According to MACE-MPA-0+D3(BJ) (machine-learned potential), AlGaIn3As5 in R3m has a unit cell volume (hexagonal axes, 30 atoms) of 787.4 Å³.

According to DFT (r2SCAN), Mo4WNb in Cmmm has a unit cell volume of 192.1 Å³, a number of formula units Z of 2 and a volume per atom of 16.01 Å³.

According to AM05, Cu6In2N in Fm-3m has a cell volume V (36 atoms) of 468.2 Å³ and a volume per atom of 13.01 Å³.

At the PET-OMat-S (machine-learned potential) level, Al2FeSc in P4/mmm (remark: doubtful: it relaxed to a cell whose proportions differ from the given one's by over 8%) shows a unit cell volume (4 atoms) of 61.79 Å³ and a volume per atom of 15.45 Å³.

According to DFT-LDA, Ti3Al in P63/mmc has a unit cell volume of 125.6 Å³ and a number of atoms in the cell of 8.

At the DFT (PBEsol) level, UAl3 in Pm-3m shows a conventional cell volume (4 atoms) of 75.00 Å³.

According to DFT (r2SCAN), Pt2LaCaP2 in P-6m2 has a cell volume V (Z = 1) of 123.1 Å³ and a volume per atom of 20.51 Å³.

According to DFT (PBEsol), Sr4AsP11 in P1 has a volume of the conventional unit cell of 363.1 Å³ and a number of atoms in the cell of 16.

At the DFT (r2SCAN) level, Ga4In3Au4 in Immm shows a cell volume of 441.3 Å³ and a number of atoms in the cell of 22.

According to r²SCAN+rVV10, zirconium triiodide in Pmmn has a volume of the conventional unit cell of 613.9 Å³ and a number of atoms in the cell of 16.

At the HSE06+D3(BJ) level, TaMo2WSe8 in P3m1 shows a volume of the unit cell (Z = 1) of 231.2 Å³ and a volume per atom of 19.27 Å³.

According to vdW-DF-cx, TaHfSe4 in C2/m has a cell volume V (12 atoms) of 271.2 Å³.